Au2Al (space group Pnma)
functional: r²SCAN
bulk modulus: 136 GPa

Zr<sub>2</sub>NiPd (space group Amm2, no. 38)
functional: r²SCAN
bulk modulus: 148 GPa

SrMg<sub>5</sub>Ni<sub>2</sub> (space group Immm, no. 71)
functional: r²SCAN
bulk modulus: 44 GPa

La<sub>3</sub>Pt<sub>4</sub>Ga<sub>2</sub> (space group C2/m, no. 12)
functional: r²SCAN
bulk modulus: 95 GPa

Cr4CH2 (space group Pbam)
functional: r²SCAN
bulk modulus: 104 GPa

La4In2O (space group I4/mmm)
functional: r²SCAN
bulk modulus: 56 GPa

K<sub>3</sub>RbBeAs<sub>2</sub> (space group R3m, no. 160)
functional: GGA-PBEsol
bulk modulus: 17 GPa

MgZrN2 (space group R-3m)
functional: r²SCAN
bulk modulus: 190 GPa